{"compound": "cubic Hg3MgSe4", "space_group": "P-43m, cubic", "method": "r²SCANh", "net moment [μB/formula unit]": 0.00}
{"compound": "tetragonal RuLa3ON4", "space_group": "I4/mcm, tetragonal", "method": "r²SCAN+rVV10", "net moment per formula unit [μB]": 1.28}